DFT results

At the r²SCAN level, Ti5NbSb2 (space group P-4m2, #115) shows an average Bader charge of Ti of 0.73 e, an average Bader charge of Nb of -0.32 e and an average Bader charge of Sb of -1.67 e.
At the r²SCAN+rVV10 level, Ag2SiTe3 (space group P2_1/c, #14) shows an average Bader charge of Ag of 0.18 e, an average Bader charge of Si of 0.87 e and an average Bader charge of Te of -0.41 e.
According to r²SCAN, SrRhBN (space group P4/nmm, #129) has an average Bader charge of Sr of 1.49 e, an average Bader charge of Rh of -0.37 e, an average Bader charge of B of 0.95 e and an average Bader charge of N of -2.07 e.
At the r²SCAN level, Mg2HfPd8 (space group C2/m, #12) shows an average Bader charge of Mg of 1.59 e, an average Bader charge of Hf of 1.87 e and an average Bader charge of Pd of -0.63 e.
According to r²SCAN, Nb2RhAu (space group P4/mmm, #123) has an average Bader charge of Nb of 0.99 e, an average Bader charge of Rh of -0.80 e and an average Bader charge of Au of -1.18 e.
According to r²SCAN, Y8Si3PS4 (space group R-3m) has an average Bader charge of Y of 1.78 e, an average Bader charge of Si of -2.05 e, an average Bader charge of P of -1.94 e and an average Bader charge of S of -1.54 e.
According to r²SCAN, Na2MgSiO4 (space group Pna2_1, #33) has an average Bader charge of Na of 0.87 e, an average Bader charge of Mg of 1.74 e, an average Bader charge of Si of 3.30 e and an average Bader charge of O of -1.70 e.
According to r²SCAN, K2AuPO4 (space group P21/m) has an average Bader charge of K of 0.87 e, an average Bader charge of Au of 0.40 e, an average Bader charge of P of 3.83 e and an average Bader charge of O of -1.49 e.
According to r²SCAN, Tl2Pd2O7 (space group Fd-3m, #227) has an average Bader charge of Tl of 1.65 e, an average Bader charge of Pd of 1.55 e and an average Bader charge of O of -0.92 e.
According to r²SCAN+rVV10, CsKUSe4 (space group Cmcm) has an average Bader charge of Cs of 0.80 e, an average Bader charge of K of 0.86 e, an average Bader charge of U of 1.96 e and an average Bader charge of Se of -0.90 e.
At the r²SCAN level, Ba7Mg2Au2 (space group Cmmm, #65) shows an average Bader charge of Ba of 0.92 e, an average Bader charge of Mg of -1.31 e and an average Bader charge of Au of -1.92 e.
At the r²SCAN level, Ru4Al13 (space group C2/m) shows an average Bader charge of Ru of -5.13 e and an average Bader charge of Al of 1.58 e.
According to r²SCAN+rVV10, AgNb3VS8 (space group R3m, #160) has an average Bader charge of Ag of 0.41 e, an average Bader charge of Nb of 1.65 e, an average Bader charge of V of 1.54 e and an average Bader charge of S of -0.86 e.
At the r²SCAN level, LaGaN (space group Cmcm) shows an average Bader charge of La of 1.72 e, an average Bader charge of Ga of 0.00 e and an average Bader charge of N of -1.72 e.
At the r²SCAN+rVV10 level, C22H24Er2O16 (space group P-1) shows an average Bader charge of Er of 2.32 e, an average Bader charge of H of 0.25 e, an average Bader charge of C of 0.45 e and an average Bader charge of O of -1.29 e.
According to r²SCAN, ScMg2Zn3 (space group P-3m1, #164) has an average Bader charge of Sc of 1.40 e, an average Bader charge of Mg of 1.54 e and an average Bader charge of Zn of -1.49 e.
At the r²SCAN level, Y5PdAu4 (space group P4/mmm, #123) shows an average Bader charge of Y of 1.72 e, an average Bader charge of Pd of -1.67 e and an average Bader charge of Au of -1.73 e.
According to r²SCAN, Ag3Hf3S8 (space group R-3m, #166) has an average Bader charge of Ag of 0.54 e, an average Bader charge of Hf of 2.26 e and an average Bader charge of S of -1.05 e.
According to r²SCAN+rVV10, C22H29BO4 (space group P1) has an average Bader charge of C of 0.08 e, an average Bader charge of H of 0.03 e, an average Bader charge of B of 2.26 e and an average Bader charge of O of -1.27 e.
At the r²SCAN+rVV10 level, LiAgHg2Br6 (space group R-3, #148) shows an average Bader charge of Li of 0.91 e, an average Bader charge of Ag of 0.54 e, an average Bader charge of Hg of 0.72 e and an average Bader charge of Br of -0.48 e.
At the r²SCAN+U level, FeCrF6 (space group R-3, #148) shows an average Bader charge of Fe of 2.18 e, an average Bader charge of Cr of 2.11 e and an average Bader charge of F of -0.72 e.
According to r²SCAN+rVV10, LiScBr4 (space group P2/m) has an average Bader charge of Li of 0.91 e, an average Bader charge of Sc of 1.92 e and an average Bader charge of Br of -0.71 e.
At the r²SCAN level, Gd3CoNi (space group C2/m, #12) shows an average Bader charge of Gd of 0.95 e, an average Bader charge of Co of -1.57 e and an average Bader charge of Ni of -1.28 e.
At the r²SCAN level, RhAuGa4 (space group Imma, #74) shows an average Bader charge of Rh of -1.08 e, an average Bader charge of Au of -1.08 e and an average Bader charge of Ga of 0.54 e.
According to r²SCAN, BaPdZn2 (space group R3m, #160) has an average Bader charge of Ba of 1.19 e, an average Bader charge of Pd of -1.01 e and an average Bader charge of Zn of -0.09 e.
At the r²SCAN+rVV10 level, C6H7Br2N (space group P2_1/c, #14) shows an average Bader charge of C of 0.16 e, an average Bader charge of H of 0.19 e, an average Bader charge of N of -1.37 e and an average Bader charge of Br of -0.44 e.
According to r²SCAN, Y3Mg3PdSi2 (space group P-62m, #189) has an average Bader charge of Y of 1.58 e, an average Bader charge of Mg of 1.43 e, an average Bader charge of Pd of -3.75 e and an average Bader charge of Si of -2.64 e.
According to r²SCAN+rVV10, Ba5AsI5 (space group C2/m, #12) has an average Bader charge of Ba of 1.28 e, an average Bader charge of As of -2.02 e and an average Bader charge of I of -0.88 e.
According to r²SCAN, Ba3Bi(BO3)3 (space group R-3) has an average Bader charge of Ba of 1.63 e, an average Bader charge of Bi of 2.00 e, an average Bader charge of B of 2.39 e and an average Bader charge of O of -1.56 e.
According to r²SCAN+rVV10, Ba5Bi3 (space group P63/mcm) has an average Bader charge of Ba of 1.16 e and an average Bader charge of Bi of -1.84 e.
At the r²SCAN level, Sr3Ru4Ge4 (space group I-43m, #217) shows an average Bader charge of Sr of 1.36 e, an average Bader charge of Ru of -0.61 e and an average Bader charge of Ge of -0.41 e.
At the r²SCAN+rVV10 level, C11H8FeN4O7 (space group P-1) shows an average Bader charge of Fe of 1.65 e, an average Bader charge of C of 0.66 e, an average Bader charge of O of -1.24 e, an average Bader charge of N of -1.34 e and an average Bader charge of H of 0.64 e.